K4NpPu3S8 in R-3m; r2SCAN+rVV10 shifted to the HSE06 gap; calculated onset energy in excess of the band gap E_g 0.00 eV; photon energy hν at the 10 per micron onset of direct absorption 1.90 eV; 589 nm absorption coefficient due to k-conserving transitions 14 per μm; ideal solar conversion efficiency of a 0.5 micron thick PV cell without phonon-assisted absorption 29.0 %
Sr3Pt5In6 in Pmmn; r2SCAN; Fermi-level density of states 0.50 per eV per atom